Calculated properties

Q: What does r²SCAN+rVV10 give for NH4Be2(BO3)F2 (space group R3)?
A: The switching barrier upper bound is 533 meV/atom and the non-polar reference's energy above the crystal is 533 meV/atom.

Q: What does DFT (r2SCAN) give for orthorhombic BeSiN2 (space group Pna21)?
A: The switching barrier upper bound is 321 meV/atom, the ideal switching field upper bound is 62.0 MV/cm and the non-polar reference's energy above the crystal is 321 meV/atom.

Q: What does DFT (r2SCAN) give for alpha-WLa$_2$O$_6$?
A: The switching barrier upper bound is 58.2 meV/atom, the polar well depth upper bound is 58.2 meV/atom and the non-polar reference's energy above the crystal is 58.2 meV/atom.

Q: What does DFT (r2SCAN) give for CuP$_4$N$_7$ (space group Pmn2$_1$, no. 31)?
A: The switching barrier upper bound is 332 meV/atom, the polar well depth upper bound is 282 meV/atom, the ideal switching field upper bound is 114 MV/cm and the non-polar reference's energy above the crystal is 332 meV/atom.

Task: estimate the DFT (r2SCAN) result for Ga2GeO4 (space group Ama2).
Answer: switching barrier upper bound 216 meV/atom, polar well depth upper bound 205 meV/atom, ideal switching field upper bound 60.1 MV/cm and non-polar reference's energy above the crystal 216 meV/atom